Calculations on NpO3F2 in C2/m with r2SCAN+rVV10 yield an energy above hull of 210 meV/atom, a cohesive energy of 5.05 eV/atom, a density of 5.41 g/cm³ and a formation energy with spin-orbit coupling of -2.542 eV/atom.
Calculations on interstitial H in CsGaSe3 in P21/c (in the growth that favours it most) with r2SCAN+rVV10 with HSE06 band edges yield a formation energy with Fermi level in mid gap of 1.10 eV.